## BaYZn₄ in Immm
vdW-DF3-opt2 results
volume of the unit cell: 278.0 Å³
number of formula units Z: 2

## ordered Ga₀.₇₅Al₀.₂₅As in Cm
MACE-MPA-0 (machine-learned potential) results
unit cell volume: 378.7 Å³
number of atoms in the cell: 16

## Ca₃CdTi₈F₄₀ in Cm
PBE0 results
unit cell volume (104 atoms): 1634 Å³

## CaBe₂P₂ in C2/m
PBE+D3 results
volume of the conventional unit cell (10 atoms): 155.6 Å³

## TaV₅ in C2/m
PET-OMat-S (machine-learned potential) results
unit cell volume: 171.7 Å³
number of formula units Z: 2

## Sr₂TiNbO₆ in P4/mmm
r²SCAN results
cell volume V: 125.8 Å³
number of formula units Z: 1

## Lu₃YO₆ in R-3
PBE0 results
conventional cell volume (hexagonal axes): 857.4 Å³
number of atoms in the cell: 60

## SrAuBi₃ in Pmn2₁
r2SCAN+rVV10 results
cell volume: 313.2 Å³
number of atoms in the cell: 10
volume per atom: 31.32 Å³

## Rh₁₀SnPb in C2/m
PET-OMat-S (machine-learned potential) results
unit cell volume (Z = 2): 366.7 Å³
volume per atom: 15.28 Å³

## D022 HfGa₃
r²SCAN results
unit cell volume (8 atoms): 134.3 Å³

## Rb₄I₇Cl in Amm2
GGA-PBEsol results
cell volume V: 1121 Å³
number of formula units Z: 2
volume per atom: 46.72 Å³

## Ag₄SiGeS₆ in Cm
PET-OMAD-S (machine-learned potential) results
unit cell volume: 505.2 Å³
number of formula units Z: 2
volume per atom: 21.05 Å³

## C54 TiGe2 in Fddd
GGA-PBE results
volume of the conventional unit cell (Z = 8): 387.9 Å³

## AgCuIn2Te4 in I-4
r²SCAN results
conventional cell volume: 513.9 Å³
number of formula units Z: 2

## AgAu₂VSe₄ in P-42m
r²SCAN results
unit cell volume (8 atoms): 222.2 Å³
volume per atom: 27.78 Å³

## Ba₂ZnSnTe₅ in Cmc2₁
r2SCAN+rVV10 results
unit cell volume: 1251 Å³
number of formula units Z: 4